| Compound | Symmetry | Theory | Result |
|---|---|---|---|
| RbAuZrS3 | P21/m | r2SCAN+rVV10 | absolute value of the nuclear quadrupole coupling constant of zirconium 19.4 MHz; highest Zr NQR frequency 5.23 MHz |
| LaFe₂Al₂B | No. 123 | r2SCAN meta-GGA | absolute value of the nuclear quadrupole coupling constant of boron 1.34 MHz; highest B NQR frequency 0.673 MHz |
| RbBa₂PtO₄ | No. 139 | r2SCAN meta-GGA | absolute value of the nuclear quadrupole coupling constant of barium 26.7 MHz; highest Ba NQR frequency 13.4 MHz; electric field gradient Vzz at O 7.05 ×10²¹ V/m²; η of the EFG at O 0.62; absolute value of the nuclear quadrupole coupling constant of oxygen 4.37 MHz; highest O NQR frequency 1.23 MHz |
| Sc₃Ni₂Ga | No. 123 | r2SCAN meta-GGA | absolute value of the nuclear quadrupole coupling constant of gallium 15.6 MHz; highest Ga NQR frequency 7.78 MHz |
| CaAlGeF | No. 129 | r2SCAN meta-GGA | absolute value of the nuclear quadrupole coupling constant of aluminum 0.231 MHz; highest Al NQR frequency 0.069 MHz; electric field gradient Vzz at Ge -0.52 ×10²¹ V/m²; η of the EFG at Ge 0.00; absolute value of the nuclear quadrupole coupling constant of germanium 2.44 MHz; highest Ge NQR frequency 0.407 MHz |
| TaNbS | No. 129 | r2SCAN meta-GGA | absolute value of the nuclear quadrupole coupling constant of niobium 6.72 MHz; highest Nb NQR frequency 1.12 MHz; electric field gradient Vzz at S 1.69 ×10²¹ V/m²; η of the EFG at S 0.00; absolute value of the nuclear quadrupole coupling constant of sulfur 2.84 MHz; highest S NQR frequency 1.42 MHz |
| Ag₂Cr₂VS₆ | No. 12 | r2SCAN meta-GGA | absolute value of the nuclear quadrupole coupling constant of vanadium 6.74 MHz; highest V NQR frequency 1.44 MHz |
| BaMnUO6 | P312 | r2SCAN+U | absolute value of the nuclear quadrupole coupling constant of manganese 4.57 MHz; highest Mn NQR frequency 1.37 MHz; electric field gradient Vzz at O 6.08 ×10²¹ V/m²; η of the EFG at O 0.33; absolute value of the nuclear quadrupole coupling constant of oxygen 3.76 MHz; highest O NQR frequency 1.11 MHz |
| LaMgPd₄Sn₂ | No. 166 | r2SCAN meta-GGA | absolute value of the nuclear quadrupole coupling constant of magnesium 1.08 MHz; highest Mg NQR frequency 0.325 MHz; electric field gradient Vzz at Sn 3.72 ×10²¹ V/m²; η of the EFG at Sn 0.00 |
| GeS | P21/m | r2SCAN+rVV10 | absolute value of the nuclear quadrupole coupling constant of sulfur 5.74 MHz; highest S NQR frequency 3.17 MHz |
| Ca₂MgZn₃Al₄ | No. 115 | r2SCAN meta-GGA | absolute value of the nuclear quadrupole coupling constant of magnesium 4.68 MHz; highest Mg NQR frequency 1.40 MHz |
| La₂Ir₃GaAl₄ | No. 115 | r2SCAN meta-GGA | absolute value of the nuclear quadrupole coupling constant of gallium 22.1 MHz; highest Ga NQR frequency 11.0 MHz |